Simulation summary

At the r2SCAN meta-GGA level, Ru2PdNi3GeSi2 (space group Ama2) shows a unit cell volume (36 atoms) of 445.2 Å³ and a volume per atom of 12.37 Å³.